Computed values

Within DFT (PBEsol), cubic perovskite CsTaO$_{3}$ (remark: doubtful) is found to have a lowest optical phonon at the zone centre (negative if imaginary) of -226.5 cm⁻¹.